First-principles data

BeGeSb2 (space group I-42d), at 600 K / r²SCAN+rVV10 / phonon thermal conductivity (κ_ph): 16 W m⁻¹ K⁻¹ / lattice thermal conductivity κ_l in the absence of isotopic disorder: 16 W m⁻¹ K⁻¹ / κ_L at 100 nm grain size: 6.3 W m⁻¹ K⁻¹ / thermal diffusivity α (lattice only): 10 mm²/s / isochoric heat capacity per unit volume: 1.60 MJ/(m³ K) / anharmonic phonon linewidth as a percentage of phonon frequency (weighted by heat capacity): 1.1